r2SCAN, harmonic, at constant volume predicts that Li4Hf16Pd17Sn17 in I-4 (element: Sn) has a harmonic heat capacity at 298 K by r2SCAN of 1274 J/(mol K).
DFT (PBEsol) gives ordered Cd0.5Mg0.5S in R3m a min. optical phonon freq. at Γ (imag. as negative) of 58.74 1/cm, a mean linear expansion coefficient α at 300 K of 4.372 10⁻⁶/K, a Grüneisen parameter at 300 K of 0.490, a Cp(300 K) of 45.22 J/(mol K) and a S_298.15 of 61.64 J/(mol K).
DFT (PBEsol) predicts that In2BPSb2 in I-4m2 (remark: doubtful: differences from other cells or methods may come from unequal k-meshes, smearings or other settings) has a mean linear expansion coefficient α at 300 K of 3.690 10⁻⁶/K, a Grüneisen parameter at 300 K of 0.476 and a S_298.15 of 208.56 J/(mol K).
DFT (PBEsol) gives TiOS in P213 a min. optical phonon freq. at Γ (imag. as negative) of 174.2 1/cm, a mean linear expansion coefficient α at 300 K of 6.375 10⁻⁶/K, a Grüneisen parameter at 300 K of 1.139, a Cp(300 K) of 60.87 J/(mol K) and a S_298.15 of 57.15 J/(mol K).